Simulation summary

## tetragonal SrMgZnIn2 [No. 107]
r2SCAN results
interband contribution to ε2 at 3 eV: 13
interband contribution to ε2 at 5 eV: 3.1

## cubic Sc4RhIn12 [No. 229]
r2SCAN results
interband contribution to ε2 at 3 eV: 16
interband contribution to ε2 at 5 eV: 7.2

## RhAu2Zn8 [C2/m]
r2SCAN results
interband contribution to ε2 at 0.5 eV: 100
interband contribution to ε2 at 0.75 eV: 59
interband contribution to ε2 at 1 eV: 35
interband contribution to ε2 at 1.25 eV: 25
interband contribution to ε2 at 1.5 eV: 22
interband contribution to ε2 at 2 eV: 15

## orthorhombic TlRhPaS3 [No. 63]
r2SCAN results
interband contribution to ε2 at 3 eV: 8.5
interband contribution to ε2 at 5 eV: 8.4